Simulation summary

Q: What does r2SCAN+U give for Cu1 In1 O3 (R3c)?
A: The bulk modulus K is 167 GPa.

Q: What does DFT-r2SCAN give for Ag6 Cu1 (I4/mmm)?
A: The bulk modulus K is 109 GPa.